1. potassium barium chromium oxide K₂BaCr₂O₈ (space group R3̄m), electrons: r²SCAN with spin–orbit coupling Seebeck coefficient (1e+18 cm⁻³ doping, 600 K) -802 uV/K, Seebeck coefficient (1e+19 cm⁻³ doping, 600 K) -604 uV/K, Seebeck coefficient (1e+20 cm⁻³ doping, 600 K) -406 uV/K, Seebeck coefficient (1e+21 cm⁻³ doping, 600 K) -208 uV/K
2. Sr₂CaSbN (space group P4/mmm): r²SCAN+rVV10 calculated band gap 0.42 eV
3. sodium titanium oxide Na₄TiO₄ (space group P1̄): GW (G₀W₀@r²SCAN) calculated minimum vertical gap between the valence and conduction bands 6.07 eV, QP renormalization factor Z_VBM 0.76, quasiparticle renormalization factor Z at the CBM 0.86
4. RbPtAtO6 (space group P312): DFT-r2SCAN Vzz(O) -14.8 ×10²¹ V/m², O-site field-gradient asymmetry parameter 0.61, O quadrupolar coupling magnitude 9.19 MHz, maximum oxygen nuclear quadrupole resonance (NQR) frequency 2.59 MHz